[r²SCAN+rVV10] TcClF3 in P-421m: total magnetic moment = 0.00 μB per formula unit
[r²SCAN+D4] YCuSeS in #14: total magnetic moment = 0.00 μB per formula unit
[r²SCANh] MoNO2F5 in P1: total magnetic moment = 0.00 μB per formula unit
[r²SCAN+U] SrNi4O8 in R-3m: total magnetic moment = 0.00 μB per formula unit
[revTPSS] Pd3Au3Zn2Ga2Al2 in #164: total magnetic moment = 0.00 μB per formula unit
[r²SCAN+rVV10] Cd2BeTe3 in #36: total magnetic moment = 0.00 μB per formula unit
[DFT (PBEsol)] CuMnP in #129: total magnetic moment = 0.00 μB per formula unit
[r2SCAN meta-GGA] EuPd2AuP in P4/nmm: total magnetic moment = 6.94 μB per formula unit